First-principles data

PET-OMat-S (machine-learned potential) gives the (001) face of tetragonal ScAgTe$_2$ (No. 113) (13.7 Å film) an E$_{surf}$ of 0.20 J m-2.
DFT (r2SCAN) gives the (100) surface of SrBr2 (Pnma) an E$_{surf}$ of 0.15 J m-2.
DFT (r2SCAN) predicts that the (11-20) surface of wurtzite AlAs (P63mc) has an E$_{surf}$ of 0.77 J m-2.
r2SCAN+rVV10 gives the (10$\bar{1}$2) face of trigonal Ag$_2$Mg$_2$CdTe$_4$ (No. 164) an E$_{surf}$ of 0.44 J m-2.
DFT (r2SCAN) gives the (001) surface of Ti2NbSi (Cmcm) an E$_{surf}$ of 2.48 J m-2.
r2SCAN+U+rVV10 gives the (301) face of orthorhombic CuMnVO$_4$ (No. 62) (remark: perhaps lowered by a distortion) an E$_{surf}$ of 0.74 J m-2.
r2SCAN+rVV10 predicts that the (010) face of monoclinic YBi$_{15}$O$_{24}$ (No. 6) (remark: may be polar) has an E$_{surf}$ of 0.69 J m-2.
r2SCAN+rVV10 gives the (100) face of cubic Cs$_2$KSb (No. 216) an E$_{surf}$ of 0.37 J m-2.
DFT (r2SCAN) predicts that the (102) face of orthorhombic As$_2$S$_5$ (No. 56) (remark: perhaps lowered by a distortion) has an E$_{surf}$ of 0.08 J m-2.
DFT (r2SCAN) gives the (101) face of monoclinic Cs$_6$TlGaSb$_4$ (No. 11) an E$_{surf}$ of 0.11 J m-2.
DFT (r2SCAN) gives the (123) face of tetragonal Ag$_2$MgSiO$_4$ (No. 82) (remark: may be polar) an E$_{surf}$ of 1.12 J m-2.
DFT (r2SCAN) gives the (100) face of tetragonal SrTaIr (No. 129) (4.5 Å film) an E$_{surf}$ of 1.34 J m-2.
DFT (r2SCAN) predicts that the (100) face of tetragonal YAu$_2$Al$_2$ (No. 139) (10.2 Å film) has an E$_{surf}$ of 1.41 J m-2.
DFT (r2SCAN) predicts that the (12-32) surface of Hf2AuAl3 (R-3m) has an E$_{surf}$ of 1.94 J m-2.
DFT (r2SCAN) predicts that the (100) face of tetragonal ZrPd$_2$Al$_5$ (No. 139) (6.1 Å film) has an E$_{surf}$ of 1.73 J m-2.
DFT (r2SCAN) predicts that the (211) surface of ScMo3 (Fm-3m) has an E$_{surf}$ of 2.23 J m-2.